HSE06 gives FePt3Mg2 (P4/mmm) a mean atomic volume of 15.2 Å^3/atom.
r2SCAN gives ZnIrTeO6 (P-31c) a mean atomic volume of 11.3 Å^3/atom.
PBEsol gives RhCo7 (P-6m2) a mean atomic volume of 10.9 Å^3/atom.
r2SCAN predicts that Ca2NbN3 (C2/c) has a mean atomic volume of 15.4 Å^3/atom.
r2SCAN predicts that Rh6InAl4Sn (Pmmm) has a mean atomic volume of 14.3 Å^3/atom.
PET-OMat-S+D3(BJ) (machine-learned potential) predicts that GaAl2N3 (P4/nmm) ((110)-plane biaxial strain: +2.4%) has a mean atomic volume of 8.9 Å^3/atom.
PBE0-1/3 predicts that NaClF6 (R-3) has a mean atomic volume of 13.1 Å^3/atom.
SCAN+rVV10 predicts that AuCuIn4 (I422) has a mean atomic volume of 20.2 Å^3/atom.